First-principles data

Within PET-MAD-S 1.6 (machine-learned potential), CuPd2Zn (P4mm, no. 99) (remark: doubtful: it relaxed to a cell whose proportions differ from the given one's by over 8%) is found to have a cell volume (4 atoms) of 54.98 Å³. Ga3Ni3RuTi (Amm2, no. 38) was studied in MACE-MPA-0 (machine-learned potential), where its cell volume equals 208.8 Å³, its number of atoms in the cell equals 16 and its volume per atom equals 13.05 Å³. Within GGA-PBEsol, MgTe6Zn5 (P3m1, no. 156) is found to have a cell volume (Z = 1) of 343.8 Å³ and a volume per atom of 28.65 Å³. Within PET-OMat-S+D3(BJ) (machine-learned potential), Ti3SnO8 (C222) is found to have a cell volume (Z = 2) of 293.2 Å³. Within r²SCAN, OsB (I4/mmm) is found to have a cell volume (Z = 4) of 96.80 Å³. Within GGA-PBEsol, La2O2Si (I4/mmm, no. 139) is found to have a cell volume (Z = 2) of 213.0 Å³. NaPSn (R3m, no. 160) was studied in LDA, where its cell volume (hexagonal axes, 9 atoms) equals 223.1 Å³. Within r²SCAN, PdPt2S3 (Pmmm, no. 47) is found to have a cell volume of 224.9 Å³, a number of atoms in the cell of 12 and a volume per atom of 18.74 Å³. fergusonite LaNbO4 was studied in r2SCAN+rVV10, where its cell volume (24 atoms) equals 330.5 Å³. pilsenite (Bi4Te3) was studied in rev-vdW-DF2, where its cell volume (hexagonal axes) equals 751.4 Å³ and its number of atoms in the cell equals 21. Within MACE-MPA-0+D3(BJ) (machine-learned potential), As4BaO12Sr (P2/m, no. 10) is found to have a cell volume of 238.9 Å³, a number of formula units Z of 1 and a volume per atom of 13.27 Å³. InGa3Sb2As2 (R3m) was studied in r²SCAN, where its cell volume (hexagonal axes) equals 654.0 Å³ and its number of atoms in the cell equals 24.